Computed values

formula; symmetry; method; volume [Å³/atom]
WRu7; Fm-3m, No. 225; r²SCAN; 13.8